First-principles data

Within DFT (r2SCAN), a chemically disordered alloy of Ga1.5Co0.5O3 (C2/m) is found to have a ΔH_mix of 24.1 meV per atom, an interaction parameter of mixing Ω_mix of 0.322 eV per shared site, a crystal density of 5.86 g/cm^3 and a volume expansion relative to Vegard's rule of 0.4 %. Within DFT (r2SCAN), Ti2PdPt2 (P4/mbm) is found to have a Ti–Pt nearest-neighbor distance of 2.54 angstrom and a Pd–Pt nearest-neighbor distance of 2.86 angstrom. amorphous As29Ge19Si11Se41 was studied in r2SCAN+rVV10 (remark: a learned potential made the glass), where its harmonic specific heat at 100 K equals 0.221 kJ/(kg K), its harmonic specific heat at 150 K equals 0.272 kJ/(kg K), its harmonic specific heat at 200 K equals 0.300 kJ/(kg K), its harmonic specific heat at 250 K equals 0.316 kJ/(kg K), its harmonic specific heat at 300 K equals 0.326 kJ/(kg K) and its harmonic specific heat at 400 K equals 0.336 kJ/(kg K). Within r2SCAN+rVV10, Fd-3m YNi2(100) on I4/mmm Na2HgO2(001) (remark: this method failed a lab check: work of separation) is found to have an interfacial work of separation of 2.87 J/m^2. Pd4AuIn3 (P4/mmm) was studied in DFT (r2SCAN), where its plasma frequency equals 6.61 eV, its rms electron group velocity at EF equals 9.11 ×10⁵ m/s, its bulk resistivity × electron mean free path equals 10.5 ×10⁻¹⁶ Ω m², its lowest plasma frequency ωp equals 6.40 eV, its largest intraband plasma frequency equals 6.71 eV and its figure of merit ρλ along the optimal transport axis equals 10.0 ×10⁻¹⁶ Ω m². Within r2SCAN+rVV10, C8H10FeN4O6S2 (P-1) is found to have a second-order elastic constant C45 of -3.9 GPa, a second-order elastic constant C46 of 3.6 GPa and a second-order elastic constant C56 of 1.9 GPa. C12H24MnN6O2S4 (P2_1/c) (P = 4 GPa) was studied in rVV10 (remark: doubtful: the cell isn't fully relaxed), where its lowest zone-center optical phonon frequency (negative if imaginary) equals 32.95 cm⁻¹. Hf4CuGeC2 (P-6m2) was studied in DFT (LDA) (remark: doubtful: the average over energy may be far from the value at the Fermi level itself, and can even change the other way), where its DOS within ~0.2 eV of EF equals 0.477 states/eV per atom. InGaP2 (P3m1) was studied in MACE-MPA-0 (machine-learned potential), where its V/N equals 23.9 Å³/atom. Within r2SCAN+SOC, an isolated sheet of Mo2S2SeTe is found to have a calculated largest gap near EF of 1.320 eV and a calculated HOMO-LUMO energy gap ΔEHL of 1.320 eV. Within DFT (r2SCAN), Pt3Cd (Pm-3m) (lattice parameters set to Pt3Ag values) is found to have a mean nearest-neighbour (NN) spacing of 2.805 angstrom and a Cd-site bond length averaged over the 12 nearest neighbours of 2.805 angstrom. Within r2SCAN+rVV10, C10H10Cl2HgN6O2 (P-1) is found to have a ΔE_hull of 217 meV per atom, an E_coh per atom of 4.70 eV per atom, a crystal density of 2.59 g/cm^3 and a heat of formation with spin-orbit effects included of -0.242 eV per atom.